DFT results

| Formula | Space group | Method | Result |
|---|---|---|---|
| Ag4Na4SeSTe2 | I4mm, no. 107 | PBEsol | unit cell volume (24 atoms) 540.4 Å³; volume per atom 22.51 Å³ |
| Al7Zn16Ag7Tl2Te32 | P-42m, no. 111 | HSE06 | unit cell volume 1959 Å³; number of formula units Z 1 |
| SiGe | I-4m2, no. 119 | PET-OMAD-S (machine-learned potential) | unit cell volume (4 atoms) 66.51 Å³; volume per atom 16.63 Å³ |
| Sn6Ni4Sc | I-42m, no. 121 | r2SCAN | unit cell volume (22 atoms) 418.0 Å³; volume per atom 19.00 Å³ |
| CaB2S4 | I4/m, no. 87 | PBEsol | unit cell volume 251.3 Å³; number of atoms in the cell 14 |
| tantalum disulphide | R-3m, no. 166 | HSE06+D3(BJ) | unit cell volume (hexagonal axes, 9 atoms) 165.9 Å³ |
| Rh8HfMg3 | P3m1, no. 156 | MACE-MPA-0 (machine-learned potential) | unit cell volume (12 atoms) 193.3 Å³ |
| ZnHgMg2Te4 | Pmm2, no. 25 | LDA | unit cell volume 248.8 Å³; number of atoms in the cell 8 |